Computed values

zinc-blende InAs (F-43m), interstitial H / a hydrogen-like model (on r2SCAN's band mass) (remark: a hydrogen-like estimate) / donor energy level below the bottom of the conduction band 0.00 eV / depth of the deepest CTL from the closest band edge 0.00 eV
CoSc₂Zr (P4/mmm, no. 123) / DFT-r2SCAN / absorption cross section per particle volume (C_abs/V) for a small sphere immersed in water, 400 to 700 nm 15 μm²/μm³ / absorption cross section per particle volume (C_abs/V) for a small sphere immersed in water, 700 to 1350 nm 5.6 μm²/μm³
Cu3FeSc3RhO9 (P3m1) / r2SCAN+U / ΔEf -2.27 eV/atom
wurtzite indium nitride, Ce on the In site (CeIn), in equilibrium with the phases into which the crystal would decompose / r2SCAN with HSE06 band edges (remark: further charges may be stable; Its formation energy is below zero at every Fermi level, so either the crystal takes up this defect in bulk, or a competing phase that would limit it isn't listed) / E_form at the VBM (q = +1) -0.79 eV / E_form at the VBM (q = 0) -0.12 eV
CaMg2WN4 (Pmn21) / DFT-r2SCAN / rms atomic displacement of calcium per Cartesian direction at 0 K 0.048 Å / rms atomic displacement of magnesium per Cartesian direction at 0 K 0.051 Å / rms atomic displacement of tungsten per Cartesian direction at 0 K 0.027 Å / rms atomic displacement of nitrogen per Cartesian direction at 0 K 0.055 Å
CuAl2-type AgIn₂ / HISS (remark: without LO-TO splitting) / ω_max(Γ) 181 cm-1
1T'-MoTe₂ (001) contact on rhombohedral InSe (0001) / r2SCAN+rVV10 with HSE06 band edges (remark: this method failed a lab check: a barrier's change between two metals on one substrate) / n-type barrier height 0.240 eV / p-type barrier height 0.884 eV
BaCl₈Fe₂ (C2/c, no. 15) / r2SCAN+U+rVV10 shifted to the HSE06 gap / long-wavelength refractive index 1.77 / electronic dielectric constant 3.12 / real refractive index (589 nm) 1.82 / optical birefringence (λ → ∞) 0.033 / optical birefringence at 589 nm 0.043 / constringence 16
AgC₂CaO₆ (C2/c, no. 15) / DFT-r2SCAN / ΔEf -1.64 eV/atom
F₇FeMgNa₂ (Imma, no. 74) / r2SCAN+U / closest Mg–F contact distance 1.92 Å / closest Fe–F contact distance 1.93 Å / closest Na–F contact distance 2.21 Å
B₁₂BrH₁₂Rb₃ (R-3m, no. 166), conduction-band electrons / HSE06 + SOC / Seebeck coefficient (1e+18 cm⁻³ doping, 900 K) -528 uV/K / Seebeck coefficient (1e+19 cm⁻³ doping, 900 K) -332 uV/K / Seebeck coefficient (1e+20 cm⁻³ doping, 900 K) -152 uV/K
MnMoO₃(SeO₃)·H₂O (P-1, no. 2) / r2SCAN+U / effective density of states in the valence band at 300 K 2.4e+20 cm^-3 / valence-band separation Ev1 − Ev2 within the VBM spin channel 0.64 eV / energy distance to the opposite-spin VBM 0.30 eV
h-boron nitride, Ba on the B site (BaB) / DFT-HSE06 / 0–0 transition energy for electron capture starting from charge state 0 3.39 eV / average phonon energy for electron capture in charge state 0 104 meV
AuHf₄N₃ (P6₃/mmc, no. 194) / DFT-r2SCAN / volume per atom 13.7 A^3/atom
BCuS₂ (I-42d, no. 122), N on the S site (NS) / r2SCAN with HSE06 band edges (remark: further charges may be stable) / unpaired electron count at charge 0 1 / unpaired electron count at charge -1 0.00
BiGaGe7O18 (P-421m) / DFT-r2SCAN / ρ 6.71 g/cm^3 / signed distance to the hull of all other phases (positive above) 49 meV/atom / crystal binding energy relative to isolated atoms 4.78 eV/atom
H₅K₂Mn (P4/mmm, no. 123) / DFT-r2SCAN / DOS effective mass md* of the conduction band 2.1 m₀ / effective density of states in the conduction band at 300 K 7.9e+19 cm^-3 / energy difference from the first conduction band to the next with the same spin 0.16 eV / hole eff. mass 0.90 m₀ / valence band DOS mass 6.1 m₀ / effective density of states in the valence band at 300 K 3.8e+20 cm^-3
La₂Mg₂NSb₂ (I4/mmm, no. 139) / DFT-HSE06 / volume per atom 23.9 A^3/atom
LiYBe2H8 (P-3m1) / r2SCAN shifted to the HSE06 gap / ordinary-ray index of refraction at a wavelength of 589 nm 2.00 / nc(589 nm) 1.90
CaF₅Ti (P2₁/c, no. 14) / r2SCAN+U / VBM offset between the two spin channels 4.36 eV / onset of opposite-spin states above the bottom of the conduction band 0.67 eV
Ti5NbN6 (C2/m) / DFT-r2SCAN / n(Ti 3d) per atom summed over filled states 2.5 / Ti 3d-band center vs. EF (occupied states) -4.11 eV / n(Nb 4d) per atom summed over filled states 3.5 / Nb 4d-band center vs. EF (occupied states) -4.40 eV / n(N 2p) per atom summed over filled states 4.2 / N 2p-band center vs. EF (occupied states) -5.71 eV
GeMn₃Sn₂ (P6/mmm, no. 191), double counting: fixed, kelvin: 600 / r2SCAN+DMFT at 600 K with a fixed double counting, paramagnetic / DMFT bandgap Eg in the PM phase 0.0 eV / largest long-lived local moment along one axis in paramagnetic DMFT 2.28 μ_B / highest DMFT-calculated instantaneous local moment along the quantization axis 2.82 μ_B
Sr2Cu2CoAlO7 (Ima2) / DFT-r2SCAN / antiferromagnetic-to-paramagnetic transition temperature 278 K / magnetic transition temperature (MFA) 438 K / magnon energy bandwidth 362 meV
Ba2MgAgAl4 (C2/m), +1.6% uniaxial strain along [010] / TM / average DOS within approximately ±0.2 eV of the Fermi level 0.709 states/eV per atom